Calculated properties

[HISS] Sc4AsTeSe3 in P1, Cm-ordered: density of states within about 0.4 eV of the Fermi level = 0.271 states/eV per atom
[PBEsol] VAu in P4/nmm: density of states within about 0.4 eV of the Fermi level = 1.111 states/eV per atom
[vdW-DF3-opt1] CaLa3Ti4O12 in Pm: density of states within about 0.4 eV of the Fermi level = 0.399 states/eV per atom
[r²SCAN] TaNbC2 in P-1, neutral C vacancy (site 1 of 5), 32-atom cell: density of states within about 0.4 eV of the Fermi level = 0.343 states/eV per atom
[EV93] YRu3AlSn in P-6m2, cadmium incorporated on the aluminum sublattice (Cd_Al), 1/6 substitution: density of states within about 0.4 eV of the Fermi level = 1.168 states/eV per atom
[HSE06+D3(BJ)] HfTaTe in P4/nmm (remark: doubtful): density of states within about 0.4 eV of the Fermi level = 0.472 states/eV per atom
[r²SCAN+rVV10] NaCl-type scandium antimonide: density of states within about 0.4 eV of the Fermi level = 0.163 states/eV per atom
[r²SCAN] Co2RhNi3Mg6 in Immm, +2% (001) biaxial strain: density of states within about 0.4 eV of the Fermi level = 0.660 states/eV per atom, energy relative to the unstrained cell = 7.123 meV/atom, mean in-plane stress, positive in tension = 3.961 GPa
[LDA] Zn5Ag3Al4 in Cm: density of states within about 0.4 eV of the Fermi level = 0.256 states/eV per atom
[rev-vdW-DF2] Ta2TiSi2C5 in P3m1, germanium incorporated on the carbon sublattice (Ge_C) (next to 4 Si), 1/15 substitution: density of states within about 0.4 eV of the Fermi level = 0.307 states/eV per atom
[r²SCAN+D3(BJ)] Pd7InSb2As2 in C2/m, neutral As-on-Pd antisite (12-fold site), 48-atom cell: density of states within about 0.4 eV of the Fermi level = 0.335 states/eV per atom
[r²SCAN+rVV10] Sc4PdNi2Ag in R-3m, neutral scandium antisite on the palladium site (Sc_Pd), simulation box of 32 atoms: density of states within about 0.4 eV of the Fermi level = 0.737 states/eV per atom
[r²SCAN] CrZn3 in I4/mmm, (100)-layered antiferromagnetic order: density of states within about 0.4 eV of the Fermi level = 0.472 states/eV per atom, largest spin moment on one atom = 3.560 μB, energy relative to the ferromagnetic start = 107.5 meV per Cr atom
[optPBE-vdW] PdNi2Sn in P4/mmm, cadmium incorporated on the palladium sublattice (Cd_Pd), 1/8 substitution (remark: doubtful: the average over energy may be far from the value at the Fermi level itself, and can even change the other way): density of states within about 0.4 eV of the Fermi level = 0.490 states/eV per atom
[r²SCAN] Ga3Al5N7P in P3m1, +0.75% [1-100]/[0001] shear strain: density of states within about 0.4 eV of the Fermi level = 0.056 states/eV per atom, energy relative to the unstrained cell = 0.182 meV/atom, shear stress = 0.658 GPa
[r²SCAN+SOC] LiPd2Cu9 in P-3m1: density of states within about 0.4 eV of the Fermi level = 0.298 states/eV per atom
[r²SCAN+SOC] La3Al4Si6 in P-3m1, Ba substituting for La (6-fold site), 1 in 12: density of states within about 0.4 eV of the Fermi level = 0.312 states/eV per atom
[HSE06] Sr4YSe5 in I4/m, sulfur incorporated on the selenium sublattice (S_Se) (next to 4 Sr and 2 Y), 1/15 substitution: density of states within about 0.4 eV of the Fermi level = 0.236 states/eV per atom
[optB88-vdW] Nb2Sn in Fmmm: density of states within about 0.4 eV of the Fermi level = 0.568 states/eV per atom
[r²SCAN] Rh5Ga2Ge in Pbam, neutral gallium-site vacancy (V_Ga), simulation box of 32 atoms: density of states within about 0.4 eV of the Fermi level = 0.635 states/eV per atom
[HSE06] SnSb3 in R-3m, lead incorporated on the antimony sublattice (Pb_Sb), 1/24 substitution: density of states within about 0.4 eV of the Fermi level = 0.298 states/eV per atom
[TM] Sr2Mg5Si3 in P4mm: density of states within about 0.4 eV of the Fermi level = 0.296 states/eV per atom
[r²SCAN+rVV10] Ta2NiAl3 in P6_3/mmc, pressure: 10 GPa: density of states within about 0.4 eV of the Fermi level = 0.383 states/eV per atom
[rev-vdW-DF2] Zr3Ta5C8 in C2/m, neutral Ta vacancy (site 3 of 3), 48-atom cell: density of states within about 0.4 eV of the Fermi level = 0.287 states/eV per atom